First-principles data

Compound, Symmetry, Case, Functional, Remark, Result
tetragonal Sr2Pd3CuGe4, P-4m2, -, DFT (r2SCAN), -, electron occupation of the 4d subshell per palladium atom 9.3; occupied Pd 4d band centre relative to E_F -3.57 eV; electron occupation of the 3d subshell per copper atom 9.7; occupied Cu 3d band centre relative to E_F -3.18 eV; electron occupation of the 4s subshell per germanium atom 1.6; occupied Ge 4s band centre relative to E_F -8.60 eV
tetragonal TiTaCoAl5, P4/mmm, -, DFT-PBEsol, not the ground state, volume 15 Å³/atom
AgGaGeS4, I-4, self-trapped hole, DFT (r2SCAN), -, polaron binding energy 0.06 eV; level position above the VBM 0.45 eV; energy cost of the lattice distortion 0.39 eV
Sc2MgHf2, P-3m1, -, DFT (r2SCAN), -, EFG asymmetry (Hf) 0.00; magnitude of e²qQ/h at the Hf site 1478 MHz; frequency of the uppermost Hf NQR line 317 MHz